Computed values

## Sb4Se3Te3 in C2/m
PBE+D3(BJ) results
volume of the conventional unit cell (20 atoms): 577.3 Å³

## tetragonal Mn5AlSi4 in P4/mmm, no. 123
PBEsol results
remark: doubtful: it relaxed to a cell whose proportions differ from the given one's by over 8%
volume of the conventional unit cell (Z = 1): 110.0 Å³

## Sc3In3Ga2BAl3N12 in P3
PBEsol results
volume of the conventional unit cell (24 atoms): 292.5 Å³

## monoclinic BeAg2I3Br in Cm, no. 8
r2SCAN results
volume of the conventional unit cell: 477.3 Å³
number of atoms in the cell: 14
volume per atom: 34.09 Å³

## Ce3Mn4Pb4 in Immm
r2SCAN results
volume of the conventional unit cell: 559.2 Å³
number of atoms in the cell: 22

## rhombohedral Cs3Au3P2 in R-3m, no. 166
r2SCAN results
volume of the conventional unit cell (hexagonal axes): 784.3 Å³
number of formula units Z: 3

## cubic Sr8Al7 in P213, no. 198
r2SCAN results
volume of the conventional unit cell: 2077 Å³
number of atoms in the cell: 60

## Na4CuO4 in Cmcm
r2SCAN+rVV10 results
volume of the conventional unit cell: 489.6 Å³
number of atoms in the cell: 36
volume per atom: 13.60 Å³

## tetragonal Sr2TiPtO6 in I4/m, no. 87
HSE06 results
volume of the conventional unit cell: 240.2 Å³
number of atoms in the cell: 20

## orthorhombic BaMgAgGa2 in F222, no. 22
PET-OMat-S (machine-learned potential) results
volume of the conventional unit cell (Z = 12): 1505 Å³

## tetragonal Fe4TiSnO8 in I-4m2, no. 119
PBE+U results
volume of the conventional unit cell: 334.0 Å³
number of atoms in the cell: 28

## La2Pd3CuP4 in P-4m2
r2SCAN results
volume of the conventional unit cell: 177.8 Å³
number of atoms in the cell: 10
volume per atom: 17.78 Å³

## orthorhombic RbAgO2 in Pmmm, no. 47
r2SCAN+rVV10 results
volume of the conventional unit cell (4 atoms): 67.08 Å³

## orthorhombic perovskite magnesium titanium trioxide
r2SCAN results
volume of the conventional unit cell: 196.8 Å³
number of atoms in the cell: 20

## orthorhombic ordered In0.75Al0.25As0.25P0.75 in Pmm2, no. 25
MACE-MPA-0 (machine-learned potential) results
volume of the conventional unit cell (8 atoms): 205.9 Å³

## rhombohedral CaPtCu2 in R3m, no. 160
PET-OMat-S (machine-learned potential) results
volume of the conventional unit cell (hexagonal axes): 232.6 Å³
number of formula units Z: 3

## orthorhombic BaIrGa3 in Imma, no. 74
r2SCAN+rVV10 results
volume of the conventional unit cell: 438.2 Å³
number of atoms in the cell: 20
volume per atom: 21.91 Å³

## Si3Ge4 in C2/m
GFN1-xTB (tight binding) results
volume of the conventional unit cell: 653.5 Å³
number of atoms in the cell: 28
volume per atom: 23.34 Å³

## rhombohedral lithium iron dioxide in R-3m, no. 166
rigid-ion Morse (force field) results
volume of the conventional unit cell (hexagonal axes): 102.6 Å³
number of formula units Z: 3
volume per atom: 8.551 Å³

## orthorhombic Ba2Cu3Se5 in Cmmm, no. 65
r2SCAN results
volume of the conventional unit cell: 546.1 Å³
number of atoms in the cell: 20
volume per atom: 27.30 Å³

## trigonal Hf2CoCuSn2 in P3m1, no. 156
r2SCAN results
volume of the conventional unit cell (6 atoms): 109.4 Å³

## monoclinic ordered Hf0.5Ti0.5O2 in C2/m, no. 12
SevenNet-0 (machine-learned potential) results
volume of the conventional unit cell (24 atoms): 314.2 Å³
volume per atom: 13.09 Å³

## triclinic Y4Bi4AuRhSn6O28 in P1, no. 1
r2SCANh results
volume of the conventional unit cell (44 atoms): 572.0 Å³

## Fe3CoB4 in C2221
PBEsol results
volume of the conventional unit cell: 248.2 Å³
number of atoms in the cell: 32

## CsInRuH6 in P312
LDA results
volume of the conventional unit cell (9 atoms): 123.7 Å³

## monoclinic TlRbK2Cl4 in P2/m, no. 10
r2SCAN results
volume of the conventional unit cell (8 atoms): 262.5 Å³

## cubic Ta2CrFe in Fm-3m, no. 225
LDA results
volume of the conventional unit cell (16 atoms): 219.0 Å³

## PtRhCuAl3 in I4/mmm
r2SCAN+SOC results
volume of the conventional unit cell: 324.6 Å³
number of formula units Z: 4

## orthorhombic BaCuGaP2 in Imma, no. 74
r2SCAN results
volume of the conventional unit cell (40 atoms): 826.4 Å³
volume per atom: 20.66 Å³

## triclinic P8O17 in P1, no. 1
r2SCAN+D4 results
volume of the conventional unit cell: 338.2 Å³
number of formula units Z: 1
volume per atom: 13.53 Å³

## trigonal K2LiMnH6 in P-3m1, no. 164
PBEsol results
volume of the conventional unit cell (Z = 1): 132.3 Å³
volume per atom: 13.23 Å³

## monoclinic Cs4PbGe3Sb4 in Cm, no. 8
PET-MAD-S 1.6+D3(BJ) (machine-learned potential) results
volume of the conventional unit cell: 898.7 Å³
number of atoms in the cell: 24
volume per atom: 37.45 Å³